Simulation summary

[AM05] BaMgSi in P4/nmm: unit cell volume = 164.6 Å³, number of formula units Z = 2
[DFT (r2SCAN)] Rb₂MoO₃(SeO₃) in R3m: unit cell volume (hexagonal axes) = 481.2 Å³, number of atoms in the cell = 30, volume per atom = 16.04 Å³
[DFT (r2SCAN)] ScNb₂B₄ in Immm: unit cell volume = 150.4 Å³, number of formula units Z = 2
[DFT (LDA)] Co₂Pt₇ in P3̄1m: unit cell volume (9 atoms) = 125.0 Å³
[r2SCAN+rVV10] Cs₂PbC₁₄Bi₆ in P1: unit cell volume (Z = 1) = 530.4 Å³
[r2SCAN+rVV10] Ag₁₆AuIn₁₅Te₂₄Se₈ in P1: unit cell volume (64 atoms) = 2027 Å³
[DFT-PBEsol] SnSi₄ in C2/m: unit cell volume = 450.2 Å³, number of atoms in the cell = 20
[DFT (r2SCAN)] Cd₃HgSe₄ in R3̄m: unit cell volume (hexagonal axes, 24 atoms) = 556.6 Å³
[DFT (r2SCAN)] Pd₈Sn₂As in P4/mmm: unit cell volume = 177.5 Å³, number of formula units Z = 1, volume per atom = 16.14 Å³
[SevenNet-0 (machine-learned potential)] BaGd₂O₃ in C2/m: unit cell volume = 205.2 Å³, number of atoms in the cell = 12
[DFT (r2SCAN)] Mo₂RuNi in P4/mmm: unit cell volume (4 atoms) = 54.83 Å³
[r2SCAN+rVV10] Na2N2O3 in P-1: unit cell volume = 161.6 Å³, number of atoms in the cell = 14